Computed values

NiHfF7 (P21) by r2SCAN+rVV10 -> volume per atom 11.9 Å³/atom
CaNi5P2 (Immm) by DFT (r2SCAN) -> CIE 1976 lightness 77, a* 2, b* value 3
V12Fe3Co (Pmmm) by DFT (r2SCAN) -> V 3d projected DOS at the Fermi level (states/eV per V atom) 0.65, Fe 3d projected DOS at the Fermi level (states/eV per Fe atom) 0.65, Co 3d projected DOS at the Fermi level (states/eV per Co atom) 0.54
Ta4Co5As5 (I-4), cobalt monovacancy (V(Co)), Wyckoff position 8g (0.11, 0.71, 0.49) by r2SCAN with HSE06 band edges -> no. of unpaired electrons for defect charge +1 0.00, no. of unpaired electrons for defect charge 0 1
Gd3BiO7 (P-1) by r2SCAN shifted to the HSE06 gap -> refractive index at 589 nm normal to the ab plane 2.14, RI at 589 nm (vibration direction 31° from a) 2.17, refractive index at 589 nm in a direction 23° from the b axis 2.21
PbYbCuSe3 (Cmcm) by DFT (r2SCAN) -> log-log slope of magnetic moment versus volume -0.10, bulk modulus B 43.3 GPa
alpha-Ti (P63/mmc) by BLYP -> elastic tensor component C33 172 GPa, elastic tensor component C44 37.9 GPa, elastic tensor component C66 44.8 GPa [measured: C33 181 GPa (α (hcp), single crystal, 298 K), C44 46.7 GPa (hexagonal, single crystal, 293 K), C66 35.2 GPa (single crystal)]
MoNi3Pt (P-1) by DFT (r2SCAN) -> Mo–Mo nearest-neighbor distance 2.48 Å, Ni–Ni nearest-neighbor distance 2.52 Å, shortest Ni–Pt distance 2.53 Å
AgMgF6 (P-1) by DFT (r2SCAN) -> rms displacement u_rms of Ag along [100] at T = 298 K 0.084 Å, rms displacement of Ag along the b axis at 298 K 0.086 Å, rms displacement of Ag along c at 298 K 0.082 Å, rms displacement u_rms of Mg along [100] at T = 298 K 0.098 Å, rms displacement of Mg along the b axis at 298 K 0.102 Å, rms displacement of Mg along c at 298 K 0.095 Å
NiPdAg (P4/nmm) by DFT (r2SCAN) -> total magnetic moment per atom 0.32 μ_B/atom
Ir2Ni (I4/mmm), (001) surface, 5.4 Å film by DFT (r2SCAN) -> γ_surf 3.09 J/m²
Ba2SrIn2As4 (C2/m) by r2SCAN+rVV10 -> vib. free energy (50 K) 20 meV per atom, vib. free energy (100 K) 14 meV per atom, vib. free energy (200 K) -14 meV per atom, vib. free energy (298 K) -52 meV per atom, vib. free energy (600 K) -216 meV per atom, vib. free energy (1000 K) -492 meV per atom
ErCu2Si2 (I4/mmm), (101) surface, ending in Cu over Si by DFT (r2SCAN) -> vacuum work function 4.85 eV
Sr3FeTa2O9 (C2/m) by r2SCAN+U -> volume per atom 13.1 Å³/atom
Ni8Ge2Si (Immm) by DFT (r2SCAN) -> shear modulus 76.7 GPa, tensile modulus 204 GPa, negative ratio of transverse to axial strain 0.33, ρ 8.56 g/cm³, bulk modulus B 199 GPa, AU 1.0
Tm2CoGe2 (C2/m) by DFT (r2SCAN) -> plasma frequency 2.03 eV, rms Fermi velocity ⟨v_F²⟩^(1/2) 2.54 ×10⁵ m/s, ρλ 33.9 ×10⁻¹⁶ Ω m², lowest Drude plasma frequency 1.51 eV, ωp,max 2.63 eV, product of resistivity and electron mean free path along the most favourable axis 21.7 ×10⁻¹⁶ Ω m²